{"formula": "PdMg6", "sg": "Cmcm", "xc": "r²SCAN", "lightness (L*)": 93, "CIELAB a*": 0.00, "b* value": 1, "C*_ab": 1}
{"formula": "InRh3Y2", "sg": "P-3m1", "xc": "r²SCAN", "lightness (L*)": 73, "CIELAB a*": 6, "b* value": 6, "C*_ab": 8}
{"formula": "Zr4InAl", "sg": "C2/m", "xc": "r²SCAN", "lightness (L*)": 77, "CIELAB a*": 2, "b* value": -2, "C*_ab": 3}
{"formula": "Cu3Pd2", "sg": "P4/mmm", "xc": "r²SCAN", "lightness (L*)": 83, "CIELAB a*": 0.00, "b* value": 5, "C*_ab": 5}